DFT (r2SCAN) run on MnRh2Ir [I4/mmm, tetragonal] finished: mean Bader basin volume (Mn) = 9.6 Å³, mean Bader basin volume (Rh) = 14.5 Å³, mean Bader basin volume (Ir) = 16.7 Å³
DFT (r2SCAN) run on SrAuSi [P213] finished: mean Bader basin volume (Sr) = 20.1 Å³, mean Bader basin volume (Au) = 32.0 Å³, mean Bader basin volume (Si) = 21.0 Å³
DFT (r2SCAN) run on NdAlH6 [R-3m, rhombohedral] finished: mean Bader basin volume (Nd) = 17.9 Å³, mean Bader basin volume (Al) = 4.4 Å³, mean Bader basin volume (H) = 8.6 Å³
DFT (r2SCAN) run on SrNiSi2 [R-3m, rhombohedral] finished: mean Bader basin volume (Sr) = 19.4 Å³, mean Bader basin volume (Ni) = 16.2 Å³, mean Bader basin volume (Si) = 20.1 Å³
DFT (r2SCAN) run on YTa2Ru2 [I4/mmm] finished: mean Bader basin volume (Y) = 16.2 Å³, mean Bader basin volume (Ta) = 16.9 Å³, mean Bader basin volume (Ru) = 25.1 Å³
r2SCAN+rVV10 run on C10H10O2S2 [P21] finished: mean Bader basin volume (C) = 10.7 Å³, mean Bader basin volume (H) = 6.1 Å³, mean Bader basin volume (O) = 17.8 Å³, mean Bader basin volume (S) = 16.8 Å³
r2SCAN+rVV10 run on Ra2SiPo2S2 [P2_1/m, monoclinic] finished: mean Bader basin volume (Ra) = 31.7 Å³, mean Bader basin volume (Si) = 12.0 Å³, mean Bader basin volume (Po) = 51.0 Å³, mean Bader basin volume (S) = 31.9 Å³
DFT (r2SCAN) run on Cu2AgAu6 [C2/m, monoclinic] finished: mean Bader basin volume (Cu) = 11.7 Å³, mean Bader basin volume (Ag) = 15.3 Å³, mean Bader basin volume (Au) = 18.0 Å³